## MnPS₃ (C2/m)
hybrid DFT (HSE06) results
remark: in its own antiferromagnetic order
magnetic moment per formula unit: 0.00 μB

## Ti2FeNiRh2Al2 (P-4m2)
DFT (r2SCAN) results
net magnetisation per formula unit: 0.00 Bohr magnetons

## Zn2MnPd2O8 (C2/m)
r²SCAN+U results
magnetic moment: 0.00 μB/formula unit

## CsCoO₂ (I4̄2d)
r²SCAN+rVV10 results
net moment: 0.00 μB/formula unit

## LiCaGe₂ (Pnma)
DFT (PBE) results
total magnetic moment per formula unit: 0.00 μB

## CdMnSn (P4/nmm)
LDA (VWN) results
remark: not the ground state
net magnetic moment: 0.00 μB per formula unit

## PdNi (R3̄m)
DFT (LDA) results
total spin moment per formula unit: 1.00 μB

## CaMn₂O₄ (Fddd)
r²SCAN+U results
net magnetic moment: 0.00 μB per formula unit

## BaGdO (I4/mmm)
DFT (r2SCAN) results
total magnetic moment: 0.35 μB/formula unit

## Na₃GeO₃(NH₂) (P1̄)
DFT (r2SCAN) results
total spin moment: 0.00 μB/formula unit

## V₈Ru₁₆ZnGe₇ (Fm3̄m)
DFT (r2SCAN) results
magnetic moment: 6.06 μB per formula unit

## chalcopyrite BeGeP₂
DFT (r2SCAN) results
total magnetic moment: 0.00 μB/formula unit

## Pd2AlO6 (P42/mnm)
DFT (r2SCAN) results
magnetic moment: 1.0 μB per formula unit

## ScAlBr₆ (P312)
r²SCAN+rVV10 results
total magnetic moment: 0.00 μB per formula unit

## MnFeNi₆ (P4/mmm)
WC results
net magnetic moment: 9.83 μB per formula unit

## EuIr2Ge2 (Fmmm)
DFT (r2SCAN) results
remark: another spin order may be lower
total spin moment per formula unit: 6.93 μB

## PbSbF₉ (R3̄)
optB86b-vdW results
magnetic moment: 0.00 μB/formula unit

## Si₃O₄NF (Cm)
DFT (r2SCAN) results
net moment: 0.00 μB/formula unit

## Bi3In2O2F11 (Pnma)
r²SCAN+rVV10 results
total magnetic moment per formula unit: 0.00 μB

## KBaSiP₂ (Fmmm)
DFT (r2SCAN) results
magnetic moment: 0.00 μB per formula unit

## BVGe2 (R3m)
r²SCAN+rVV10 results
remark: not the ground state
net magnetic moment: 3.68 μB/formula unit

## FeO₂Br (C2/m)
hybrid DFT (HSE06) results
magnetic moment per formula unit: 0.00 μB

## SrCuScTe₃ (Cmcm)
HSEsol results
total magnetic moment: 0.00 μB per formula unit

## KTi₂NbN₄ (P2₁/m)
DFT (r2SCAN) results
net moment per formula unit: 0.00 μB